Computed values

compound  symmetry  method  result
ZrCu2Cd  Fm-3m  r2SCAN  unit cell volume (16 atoms) 256.2 Å³
BaZn  R-3m  PBEsol  unit cell volume (hexagonal axes, 6 atoms) 191.1 Å³; volume per atom 31.86 Å³
chalcopyrite silver indium telluride  -  PBEsol  volume of the unit cell 528.0 Å³; number of formula units Z 4
HfTi2Sb  Cmcm  r2SCAN  unit cell volume 314.1 Å³; number of atoms in the cell 16
Sr2Pt4InBi3  P-4m2  r2SCAN+rVV10  volume of the unit cell (10 atoms) 246.2 Å³; volume per atom 24.62 Å³
strontium manganite (SrMnO3)  P63/mmc  r2SCAN  cell volume (10 atoms) 124.5 Å³; volume per atom 12.45 Å³
Cs2TiClBr5  I4mm  r2SCAN  cell volume V 620.4 Å³; number of formula units Z 2
AlRhF6  R-3  vdW-DF  unit cell volume (hexagonal axes, 24 atoms) 282.8 Å³; volume per atom 11.78 Å³
Cu(AsF6)F  Imma  PBE  cell volume V 574.6 Å³; number of formula units Z 4; volume per atom 15.96 Å³
LiH4GaO4  P2/m  PBE+D3  unit cell volume (Z = 1) 78.29 Å³; volume per atom 7.829 Å³
half-Heusler ErNiBi  F-43m  r2SCAN  conventional cell volume (12 atoms) 262.9 Å³; volume per atom 21.91 Å³
potassium tetrachloropalladate(II) (K2PdCl4)  P4/mmm  PBEsol  unit cell volume (Z = 1) 199.8 Å³